Computed values

PET-MAD, harmonic, on a structure that the potential relaxed and DFT didn't predicts that K3Pb5ThF17 [No. 6] (element: F) has a frequency of the softest zone-centre optic mode with a machine-learning interatomic potential (negative when imaginary) of 29 cm-1, a ML-potential frequency of the top Gamma-point phonon excluding the LO shift of 475 cm-1, a lowest phonon frequency at cell-doubling wavevectors from a machine-learning potential (negative if imaginary) of 13 cm-1, a MLIP maximum phonon frequency of 477 cm-1, a MLIP ratio of the top to the bottom of the first phonon gap (1 if gapless) of 1.18 and a harmonic lattice entropy at 298 K from ML force field phonons of 915 J/(mol K).